Within r2SCAN + SOC, holes in F8SrY2 in C2/m, No. 12 (remark: The holes are so heavy that they may hop rather than move in bands, which the calculation assumes) is found to have a thermoelectric power (TEP) at 300 K with doping of 1e+18 per cubic centimetre of 744 μV/K, a thermoelectric power (TEP) at 300 K with doping of 1e+19 per cubic centimetre of 546 μV/K, a thermoelectric power (TEP) at 300 K with doping of 1e+20 per cubic centimetre of 350 μV/K and a thermoelectric power (TEP) at 300 K with doping of 1e+21 per cubic centimetre of 167 μV/K. Within r2SCAN + SOC, electron transport in Br3NbO in P-421m, No. 113 (remark: The electrons are so heavy that they may hop rather than move in bands, which the calculation assumes) is found to have a thermoelectric power (TEP) at 300 K with doping of 1e+18 per cubic centimetre of -683 μV/K, a thermoelectric power (TEP) at 300 K with doping of 1e+19 per cubic centimetre of -485 μV/K, a thermoelectric power (TEP) at 300 K with doping of 1e+20 per cubic centimetre of -288 μV/K and a thermoelectric power (TEP) at 300 K with doping of 1e+21 per cubic centimetre of -106 μV/K. Holes in Ag2InAlSe4 in I-4 was studied in HSE06 + SOC, where its thermoelectric power (TEP) at 300 K with doping of 1e+18 per cubic centimetre equals 510 μV/K, its thermoelectric power (TEP) at 300 K with doping of 1e+19 per cubic centimetre equals 318 μV/K, its thermoelectric power (TEP) at 300 K with doping of 1e+20 per cubic centimetre equals 162 μV/K and its thermoelectric power (TEP) at 300 K with doping of 1e+21 per cubic centimetre equals 73 μV/K. Within HSE06 + SOC, electrons in SrHfO3 in Cmcm is found to have a thermoelectric power (TEP) at 300 K with doping of 1e+18 per cubic centimetre of -447 μV/K, a thermoelectric power (TEP) at 300 K with doping of 1e+19 per cubic centimetre of -254 μV/K, a thermoelectric power (TEP) at 300 K with doping of 1e+20 per cubic centimetre of -96 μV/K and a thermoelectric power (TEP) at 300 K with doping of 1e+21 per cubic centimetre of -41 μV/K. Within HSE06 + SOC, holes in SSiTh in I4/mmm, No. 139 is found to have a thermoelectric power (TEP) at 300 K with doping of 1e+18 per cubic centimetre of 57 μV/K, a thermoelectric power (TEP) at 300 K with doping of 1e+19 per cubic centimetre of 56 μV/K and a thermoelectric power (TEP) at 300 K with doping of 1e+20 per cubic centimetre of 53 μV/K. Within HSE06 + SOC, electron transport in NSbSr2Zn in P21/m, No. 11 is found to have a thermoelectric power (TEP) at 300 K with doping of 1e+18 per cubic centimetre of -579 μV/K, a thermoelectric power (TEP) at 300 K with doping of 1e+19 per cubic centimetre of -382 μV/K, a thermoelectric power (TEP) at 300 K with doping of 1e+20 per cubic centimetre of -193 μV/K and a thermoelectric power (TEP) at 300 K with doping of 1e+21 per cubic centimetre of -54 μV/K. Holes in Y2CH2 in P-3m1, No. 164 was studied in HSE06 + SOC, where its thermoelectric power (TEP) at 300 K with doping of 1e+18 per cubic centimetre equals -32 μV/K, its thermoelectric power (TEP) at 300 K with doping of 1e+19 per cubic centimetre equals -29 μV/K and its thermoelectric power (TEP) at 300 K with doping of 1e+20 per cubic centimetre equals 11 μV/K. Holes in S2Se in C2, No. 5 was studied in r2SCAN + SOC, where its thermoelectric power (TEP) at 300 K with doping of 1e+18 per cubic centimetre equals 549 μV/K, its thermoelectric power (TEP) at 300 K with doping of 1e+19 per cubic centimetre equals 352 μV/K, its thermoelectric power (TEP) at 300 K with doping of 1e+20 per cubic centimetre equals 165 μV/K and its thermoelectric power (TEP) at 300 K with doping of 1e+21 per cubic centimetre equals 54 μV/K.